Computed values

[r²SCAN] Ir2SnSr2 in No. 15: reflectivity at 450 nm = 46 %, reflectivity at 550 nm = 47 %, reflectivity at 633 nm = 44 %, reflectivity at 650 nm = 44 %
[r²SCAN] Ru3W in No. 194: reflectivity at 450 nm = 61 %, reflectivity at 550 nm = 62 %, reflectivity at 633 nm = 60 %, reflectivity at 650 nm = 59 %
[r2SCAN+rVV10] Ca4Bi2N in I4/mmm: reflectivity at 450 nm = 27 %, reflectivity at 550 nm = 18 %, reflectivity at 633 nm = 11 %, reflectivity at 650 nm = 9 %
[r²SCAN] AgGeSr in No. 44: reflectivity at 450 nm = 56 %, reflectivity at 550 nm = 51 %, reflectivity at 633 nm = 47 %, reflectivity at 650 nm = 46 %